Calculated properties

Crystal & Space group & Case & Method & Remark & Highest phonon wavenumber at q = 0 (without LO–TO splitting) [cm⁻¹] \\
\hline
B2 ZrRu & - & - & WC & without LO-TO splitting & 190 \\
WTiCaBa$_3$O$_9$ & P6$_3$mc & - & r2SCAN meta-GGA & has imaginary modes; without LO-TO splitting & 854 \\
Ti$_2$NbSiC$_4$ & P3m1 & - & MACE-MPA-0 (machine-learned potential) & without LO-TO splitting & 562 \\
Ba4ZrTi3O12 & R-3m & - & r2SCAN meta-GGA & has imaginary modes; without LO-TO splitting & 833 \\
Pd$_3$CuW$_2$ & Pmm2 & in the unit cell of W$_2$PtPd$_3$ & PET-MAD-S 1.6 (machine-learned potential) & without LO-TO splitting & 206 \\
Ga$_3$In$_2$BSb$_6$ & Pmm2 & - & PET-MAD-S 1.6 (machine-learned potential) & without LO-TO splitting & 484 \\
PtLaGeSi & Cmcm & - & DFT (PBEsol) & without LO-TO splitting & 336 \\
Zn$_3$Hg$_2$Se$_4$Te & R3m & at 8 gigapascals & Stillinger-Weber (force field) & without LO-TO splitting & 348 \\
C$_8$H$_4$N$_4$O$_2$Pb & C222$_1$ & - & r2SCAN+rVV10 & has imaginary modes; without LO-TO splitting & 3173 \\
TaNbP$_3$O$_{12}$ & R3c & - & r2SCAN meta-GGA & has imaginary modes; without LO-TO splitting & 1235 \\
IrY$_3$O$_7$ & P2$_1$/m & - & r2SCAN meta-GGA & has imaginary modes; without LO-TO splitting & 774 \\
HgZn3Te4 & P-43m & - & Stillinger-Weber (force field) & without LO-TO splitting & 271 \\
PbFI & - & two-dimensional structure, +2% in-plane uniaxial strain perpendicular to the shortest lattice vector & DFT (PBEsol) & without LO-TO splitting & 326 \\
AuPd$_3$ & I4/mmm & - & EAM (force field) & without LO-TO splitting & 190 \\
C$_5$HF$_4$N & Pnma & - & r2SCAN+rVV10 & without LO-TO splitting & 3242 \\
In$_5$AuSe$_8$ & P$\bar{4}$2m & - & r2SCAN+rVV10 & has imaginary modes; without LO-TO splitting & 233 \\